First-principles data

Calculations on V_O in GaNbO4 (space group C2/m, monoclinic) (site 4i at 0.14 0 0.02) with hybrid DFT (HSE06) yield a charge-state transition level (2+/0) referenced to the VBM of 3.55 eV, a charge-state transition level (2+/0) under the CBM of 1.57 eV, a charge-state transition level (0/1-) referenced to the VBM of 3.99 eV and a charge-state transition level (0/1-) under the CBM of 1.13 eV.
With r²SCAN with HSE06 band edges, we obtain for V_Zn in Zn2GaPN4 (space group I-4, tetragonal) (site 2c at 0 0.5 0.25) (remark: further charges may be stable) a charge-state transition level (1-/2-) referenced to the VBM of 1.43 eV and a charge-state transition level (1-/2-) under the CBM of 2.45 eV.
With r²SCAN with HSE06 band edges, we obtain for Y_i in Y3BiO3 (space group C2/m, monoclinic) a charge-state transition level (0/1-) referenced to the VBM of 0.10 eV, a charge-state transition level (0/1-) under the CBM of 0.61 eV, a charge-state transition level (1-/2-) referenced to the VBM of 0.14 eV and a charge-state transition level (1-/2-) under the CBM of 0.58 eV.
Calculations on Pt_Si in glassy Si2N2O (mean over sites) with DFT (r2SCAN) (remark: the same calculation in HSE06 failed its lab check in oxides; a learned potential made the glass) yield a charge-state transition level (1+/0) referenced to the VBM of 0.07 eV, a charge-state transition level (0/1-) referenced to the VBM of 1.13 eV and a charge-state transition level (1-/2-) referenced to the VBM of 2.00 eV.
With DD-RSH-CAM, we obtain for F_i in LiTaF6 (space group R-3, rhombohedral) a charge-state transition level (1+/0) referenced to the VBM of 3.34 eV, a charge-state transition level (1+/0) under the CBM of 9.69 eV, a charge-state transition level (0/1-) referenced to the VBM of 5.92 eV and a charge-state transition level (0/1-) under the CBM of 7.10 eV.
As measured, CdGeP2 (I-42d) has a defect level below the conduction band of 0.25 eV (for In, 2.4 to 300 K, donor, transport). With hybrid DFT (HSE06), we obtain for In_Cd in chalcopyrite CdGeP2 a charge-state transition level (1+/0) referenced to the VBM of 1.67 eV and a charge-state transition level (1+/0) under the CBM of 0.00 eV.
Calculations on F_O in SrSeO3 (space group P21/c, monoclinic) (site 4e at 0.1 0.66 0.6) with hybrid DFT (HSE06) (remark: further charges may be stable) yield a charge-state transition level (1+/0) referenced to the VBM of 2.40 eV, a charge-state transition level (1+/0) under the CBM of 3.49 eV, a charge-state transition level (0/1-) referenced to the VBM of 3.04 eV and a charge-state transition level (0/1-) under the CBM of 2.85 eV.
With hybrid DFT (HSE06), we obtain for Sb_Si in beta-Si3N4 (remark: further charges may be stable) a charge-state transition level (1+/1-) referenced to the VBM of 2.94 eV, a charge-state transition level (1+/1-) under the CBM of 2.83 eV, a charge-state transition level (1-/3-) referenced to the VBM of 5.10 eV and a charge-state transition level (1-/3-) under the CBM of 0.67 eV.
Calculations on In_Cd in tetragonal Cu2CdGeSe4 with hybrid DFT (HSE06) yield a charge-state transition level (1+/0) referenced to the VBM of 0.85 eV and a charge-state transition level (1+/0) under the CBM of 0.00 eV.
Calculations on P_S in HgIn4P4S (space group R3m, rhombohedral) with hybrid DFT (HSE06) yield a charge-state transition level (1+/1-) referenced to the VBM of 0.26 eV and a charge-state transition level (1+/1-) under the CBM of 0.91 eV.
Calculations on Sc on Al's site in amorphous Zr2Al2O7 (mean over sites) with hybrid DFT (HSE06) (remark: this method failed its lab check; a learned potential made the glass; the carrier often lies away from the defect) yield a charge-state transition level (1+/0) referenced to the VBM of 0.81 eV, a charge-state transition level (1+/0) under the CBM of 4.46 eV, a charge-state transition level (0/1-) referenced to the VBM of 4.69 eV and a charge-state transition level (0/1-) under the CBM of 0.59 eV.
Calculations on V_Ag in BaLaAgSe2S (space group Cmcm, orthorhombic) with hybrid DFT (HSE06) yield a charge-state transition level (1+/1-) referenced to the VBM of 0.59 eV and a charge-state transition level (1+/1-) under the CBM of 1.72 eV.